DFT results

tetragonal tantalum (P-421m) by r²SCAN -> elastic compliance sum S11 + S12 at 0 K 3.33 1/TPa, 0 K compliance matrix element S13 -1.61 1/TPa, 0 K compliance matrix element S33 4.71 1/TPa
tetragonal Cu2HgSnS4 (I-42m) by r²SCAN -> elastic compliance sum S11 + S12 at 0 K 14.2 1/TPa, 0 K compliance matrix element S13 -9.55 1/TPa, 0 K compliance matrix element S33 24.1 1/TPa
hexagonal pentatitanium trisilicide by r²SCAN -> elastic compliance sum S11 + S12 at 0 K 2.56 1/TPa, 0 K compliance matrix element S13 -0.49 1/TPa, 0 K compliance matrix element S33 3.79 1/TPa